First-principles data

## Be₂Os₄Si₃ (Amm2)
r2SCAN meta-GGA results
magnetic moment: 0.00 μB per formula unit

## AlFe₃Pt₁₂ (P4/mmm)
DFT (PBEsol) results
remark: other calculations of this phase find no net moment
total magnetic moment per formula unit: 4.61 μB

## CuGa₂Ir₄Mn (P4/mmm)
DFT (PBEsol) results
total magnetic moment: 0.00 μB per formula unit

## AgCoRuV (Pmmm)
PBEsol+SOC results
remark: doubtful; another spin order may be lower
net moment: 0.82 μB/formula unit